{"compound": "Al4CaSr5", "space_group": "P4/mmm, No. 123", "method": "r2SCAN meta-GGA", "unit cell volume [Å³]": 344.7, "number of formula units Z": 1, "volume per atom [Å³]": 34.47}
{"compound": "Pb4Rh4Ti3HfLi4", "space_group": "P-43m, No. 215", "method": "MACE-MPA-0+D3(BJ) (machine-learned potential)", "volume of the unit cell [Å³]": 254.5, "number of atoms in the cell": 16}
{"compound": "Bi2S2Se", "space_group": "R-3m", "method": "optB88-vdW", "volume of the conventional unit cell (hexagonal axes, 15 atoms) [Å³]": 413.4, "volume per atom [Å³]": 27.56}
{"compound": "In5N3P2", "space_group": "R3m, No. 160", "method": "PET-OMat-S (machine-learned potential)", "cell volume V (hexagonal axes) [Å³]": 596.0, "number of atoms in the cell": 30, "volume per atom [Å³]": 19.87}
{"compound": "V6CoPd", "space_group": "Pm-3", "method": "SevenNet-0 (machine-learned potential)", "unit cell volume (8 atoms) [Å³]": 106.0, "volume per atom [Å³]": 13.25}
{"compound": "In2AuAgZr8", "space_group": "C2/m, No. 12", "method": "HISS", "volume of the unit cell [Å³]": 524.3, "number of atoms in the cell": 24, "volume per atom [Å³]": 21.85}
{"compound": "CoAs6Te2", "space_group": "P-62m, No. 189", "method": "PET-OMat-S (machine-learned potential)", "unit cell volume [Å³]": 195.5, "number of formula units Z": 1}
{"compound": "V5Au", "space_group": "Cmmm", "method": "DFT (PBEsol)", "unit cell volume [Å³]": 162.4, "number of formula units Z": 2}
{"compound": "In3AlSb2As2", "space_group": "C2", "method": "HSE06 hybrid DFT", "volume of the conventional unit cell [Å³]": 480.7, "number of formula units Z": 2}
{"compound": "Mn2YGeSi", "space_group": "I4mm, No. 107", "method": "DFT-LDA", "unit cell volume (10 atoms) [Å³]": 151.3}
{"compound": "TlBiSe2 (thallium bismuth selenide)", "space_group": "P63/mmc, No. 194", "method": "r2SCAN+rVV10", "unit cell volume [Å³]": 235.8, "number of formula units Z": 2, "volume per atom [Å³]": 29.48}
{"compound": "NbCo3O6", "space_group": "R3, No. 146", "method": "r2SCAN+U", "unit-cell volume (hexagonal axes, 30 atoms) [Å³]": 309.6}